Calculated properties

Ge2Si3O10 (C2)
functional: GGA-PBE
remark: doubtful: it relaxed to a cell whose proportions differ from the given one's by over 8%
cell volume (30 atoms): 692.7 Å³

delta-TiCu
functional: GGA-PBEsol
cell volume V (Z = 1): 27.31 Å³

Ti-Al-Sn compound Ti<sub>2</sub>AlSn (I-4m2)
functional: GGA-PBEsol
unit-cell volume: 138.6 Å³
number of formula units Z: 2

Ni4AlAs3 (P-6m2)
functional: r²SCAN
unit cell volume: 111.4 Å³
number of formula units Z: 1

ordered Mo<sub>0.25</sub>W<sub>0.75</sub> (Fm-3m)
functional: r²SCAN
volume of the unit cell (16 atoms): 253.4 Å³

fcc Ag
functional: PBEsol+SOC
volume of the unit cell: 66.39 Å³
number of atoms in the cell: 4

BeAu<sub>2</sub>SnS<sub>4</sub> (beryllium gold tin sulfide) (I-4)
functional: r²SCAN
unit cell volume (Z = 2): 333.3 Å³

Rh2ZnPdBi8 (I4/mmm)
functional: GGA-PBEsol
cell volume (Z = 2): 610.3 Å³